First-principles data

When a self-trapped hole (STH) in double perovskite La₂MgGeO₆ is calculated with DFT (r2SCAN), the trapping energy is 0.45 eV, the level above valence band is 1.69 eV and the distortion energy is 1.24 eV.
We ran r²SCAN shifted to the HSE06 gap on LaTeO₄Cl in #12 and found that its refractive index at 589 nm (along b) is 1.77, its refractive index at 589 nm (at 5° from c) is 1.87 and its refractive index at 589 nm (nearly perpendicular to the bc plane) is 1.90.
We ran DFT (r2SCAN) on ZrTi₂Sb in #63 and found that its field gradient Vzz (Zr) is -4.37 ×10²¹ V/m², its field gradient's asymmetry (Zr) is 0.01, its quadrupole coupling size (Zr) is 18.6 MHz, its highest NQR line (Zr) is 5.58 MHz, its field gradient Vzz (Sb) is 1.45 ×10²¹ V/m² and its field gradient's asymmetry (Sb) is 0.03.
When AgSn₄(PO₄)₆ in #2 is calculated with DFT (r2SCAN), the magnetisation is 0.025 T.